Calculated properties

According to PET-OMat-S (machine-learned potential), TaRu [P4/nmm] has a conventional cell volume of 64.86 Å³, a number of atoms in the cell of 4 and a volume per atom of 16.22 Å³.

At the r2SCAN level, tetragonal CsKMg2P2 [P4mm, #99] shows a unit-cell volume of 165.3 Å³, a number of formula units Z of 1 and a volume per atom of 27.56 Å³.

According to r2SCAN+rVV10, trigonal Y3GeTe2 [P-3m1, #164] has a volume of the unit cell (Z = 1) of 167.6 Å³.

At the r2SCAN level, tetragonal EuIr2Ga2 [I4/mmm, #139] shows a unit cell volume of 185.1 Å³ and a number of formula units Z of 2.

At the r2SCAN+D3(BJ) level, trigonal VW3S3Se5 [P3m1, #156] shows a volume of the unit cell (12 atoms) of 233.3 Å³.

According to r2SCAN, Li17Cr7O24 [C2] has a volume of the conventional unit cell (96 atoms) of 794.9 Å³ and a volume per atom of 8.280 Å³.

According to WC, rock-salt BaTe [Fm-3m] has a cell volume of 336.8 Å³, a number of formula units Z of 4 and a volume per atom of 42.10 Å³.

At the PBE level, LiCrSe2 [R-3m] shows a volume of the conventional unit cell (hexagonal axes, 12 atoms) of 222.6 Å³ and a volume per atom of 18.55 Å³.

At the r2SCAN-L level, tetragonal TaAl2 [P4/mmm, #123] shows a cell volume V of 63.17 Å³ and a number of formula units Z of 1.

At the r2SCAN level, orthorhombic Pd5Al [Pnma, #62] shows a unit-cell volume of 350.9 Å³ and a number of formula units Z of 4.

At the PET-OMAD-S+D3(BJ) (machine-learned potential) level, monoclinic C6H8N8O8 [C2/m, #12] shows a unit-cell volume (60 atoms) of 564.8 Å³.

According to r2SCAN, orthorhombic CoRh2Se2S2 [Imma, #74] has a volume of the conventional unit cell (Z = 4) of 478.8 Å³ and a volume per atom of 17.10 Å³.